With r2SCAN+U with independent particles and r2SCAN+U's gap, at long wavelengths, we obtain for SrV$_4$O$_{10}$ [P-1] (gap: own, wavelength: 633, thickness: 200) a long-wave refractive index by independent particles of 2.46 and a long-wave birefringence by independent particles of 0.349.